Computed values

1. Hf4Zr4Ir4CoNi3 (P-43m): DFT-PBEsol mean density of states in a window of roughly ±0.4 eV centred on EF 0.896 states/eV per atom, spin polarization near the Fermi level -3.86 %, largest local magnetic moment (spin contribution) 0.785 Bohr magnetons, excess enthalpy over a mechanical mixture of F-43m HfZrIrCo and F-43m HfZrIrNi 1.904 meV/atom
2. TaNb2Co8Al (R3m), no spin: DFT-PBEsol mean density of states in a window of roughly ±0.4 eV centred on EF 1.332 states/eV per atom, energy relative to the ferromagnetically initialized state 0.00 meV per Co atom
3. Sc6AlGaSi4 (C2/m): r²SCAN+SOC mean density of states in a window of roughly ±0.4 eV centred on EF 0.507 states/eV per atom
4. CsNi2F6 (I4_1/amd), neutral V(Cs), 36-atom cell: DFT-HSE06 (remark: doubtful: the cells may be in different spin or electronic states, so their differences needn't come from the stated change) mean density of states in a window of roughly ±0.4 eV centred on EF 0.060 states/eV per atom, largest local magnetic moment (spin contribution) 1.556 Bohr magnetons
5. Y8C2BiAs3 (Amm2): DFT-PBEsol mean density of states in a window of roughly ±0.4 eV centred on EF 0.676 states/eV per atom
6. HfNb2Ti3N6 (P312): r²SCAN-L mean density of states in a window of roughly ±0.4 eV centred on EF 0.557 states/eV per atom
7. W2SiGe3 (Amm2): M06-SX mean density of states in a window of roughly ±0.4 eV centred on EF 0.095 states/eV per atom
8. Ca4Ga2Al (R-3m), neutral Ga(i), 28-atom cell: PBEsol+D3(BJ) mean density of states in a window of roughly ±0.4 eV centred on EF 0.619 states/eV per atom
9. Pd2AlSn3 (Pn-3m): DFT-r2SCAN (remark: doubtful) mean density of states in a window of roughly ±0.4 eV centred on EF 0.365 states/eV per atom, excess enthalpy over a mechanical mixture of Fm-3m PdAl2 and Fm-3m PdSn2 30.12 meV/atom
10. La2Pt4Zn3Al (P-4m2): DFT-PBEsol mean density of states in a window of roughly ±0.4 eV centred on EF 0.548 states/eV per atom
11. PbPr2Sc2O7 (I4/mmm), at 2 GPa: DFT-PBEsol mean density of states in a window of roughly ±0.4 eV centred on EF 0.982 states/eV per atom, spin polarization near the Fermi level 97.59 %, largest local magnetic moment (spin contribution) 1.870 Bohr magnetons
12. Ni3Si4 (R-3m): TM mean density of states in a window of roughly ±0.4 eV centred on EF 0.316 states/eV per atom
13. Pd2AgSe4 (I4_1/amd), Au(Ag), 1 in 4: DFT (LDA) mean density of states in a window of roughly ±0.4 eV centred on EF 0.469 states/eV per atom